Simulation summary

## elpasolite NaCs2SbCl6, point defect Na_i[0], supercell of 30 atoms
DFT (PBEsol) results
total spin magnetic moment of the cell: 1 μB
highest spin magnetic moment among all atomic sites: 0.353 μB

## fergusonite NbLuO4, point defect Br_O (4-fold site), 1 in every 16 substituted
r²SCAN+D3(BJ)-ATM results
total spin magnetic moment of the cell: 1 μB
highest spin magnetic moment among all atomic sites: 0.445 μB